- tetragonal ZrPCl (space group P-4m2): DFT (LDA) unit cell volume 121.7 Å³, number of atoms in the cell 6